First-principles data

La2NCl3 in Ibam, no. 72 by GGA-PBEsol → conventional cell volume 566.8 Å³, number of atoms in the cell 24
KBe2BO3F2 in R32, no. 155 by r²SCAN → conventional cell volume (hexagonal axes) 313.3 Å³, number of formula units Z 3
TiNiAl2 in Cmcm, no. 63 by r²SCAN → conventional cell volume 228.9 Å³, number of formula units Z 4
ScVGaAs in Pmn21, no. 31 by GGA-PBEsol → conventional cell volume (8 atoms) 129.0 Å³
PtPdNi4 in F-43m, no. 216 by r2SCAN+rVV10 → conventional cell volume 286.8 Å³, number of formula units Z 4
HfSnO in P3m1 by r2SCAN+rVV10 → conventional cell volume 61.30 Å³, number of atoms in the cell 3
SbNO in P-4, no. 81 by PET-OMat-S (machine-learned potential) → conventional cell volume 243.0 Å³, number of atoms in the cell 12
ScSbTe3 in Cc by GGA-PBE → conventional cell volume (Z = 4) 696.6 Å³